| compound | space group | theory | result |
|---|---|---|---|
| Ga₂CuAgSe₄ | Amm2 | DFT-HSE06 | cell volume V (16 atoms) 377.9 Å³ |
| GaNiV₄ | Cmmm | DFT-PBEsol | cell volume V 150.8 Å³; number of atoms in the cell 12 |
| SnGdI₈O₂₃F | P1 | r2SCAN+rVV10 | cell volume V 549.8 Å³; number of atoms in the cell 34 |
| WNb₂HfN₄ | Pmm2 | PET-MAD-S 1.6 (machine-learned potential) | cell volume V 85.29 Å³; number of formula units Z 1 |